Calculated properties

1. monoclinic copper magnesium indium selenide (CuMg2InSe4) (No. 8): r2SCAN+SOC (remark: The undoped crystal's own electrons and holes change the coefficient by 10 μV/K or more up to 10¹⁸ per cm³ at 300 K, up to 10¹⁹ at 600 K and up to 10²⁰ at 900 K, and the second set's often at heavier doping and lower temperature too. Those values, of which some even have their sign reversed, hang on the gap, and on giving electrons and holes the same relaxation time. r2SCAN usually makes a gap too narrow. HSE06 gives these bands a gap of 1.02 eV) zero-doping Seebeck coefficient at 300 K in the third most conductive principal direction -446 μV K⁻¹, zero-doping Seebeck coefficient at 600 K in the third most conductive principal direction -237 μV K⁻¹, zero-doping Seebeck coefficient at 900 K in the third most conductive principal direction -172 μV K⁻¹
2. orthorhombic BaSeTe (No. 44): HSE06+SOC Seebeck coefficient along a at zero doping and T = 300 K 18 μV K⁻¹, Seebeck coefficient along a at zero doping and T = 600 K 38 μV K⁻¹, Seebeck coefficient along a at zero doping and T = 900 K 56 μV K⁻¹, intrinsic Seebeck coefficient along the b axis at 300 K 3 μV K⁻¹, intrinsic Seebeck coefficient along the b axis at 600 K -11 μV K⁻¹, intrinsic Seebeck coefficient along the b axis at 900 K -19 μV K⁻¹
3. triclinic strontium tungsten nitride (Sr2WN3) (No. 2): HSE06+SOC thermopower S (undoped, best-conducting direction, 900 K) -980 μV K⁻¹, Seebeck coefficient S of the undoped material at 900 K along the axis of second-highest conductivity -716 μV K⁻¹, zero-doping Seebeck coefficient at 900 K in the third most conductive principal direction -875 μV K⁻¹
4. orthorhombic CaCuScSeTe2 (No. 63): HSE06+SOC Seebeck coefficient along a at zero doping and T = 900 K -31 μV K⁻¹, intrinsic Seebeck coefficient along the b axis at 600 K 95 μV K⁻¹, intrinsic Seebeck coefficient along the b axis at 900 K 121 μV K⁻¹, intrinsic Seebeck coefficient along the c axis at 600 K 172 μV K⁻¹, intrinsic Seebeck coefficient along the c axis at 900 K 113 μV K⁻¹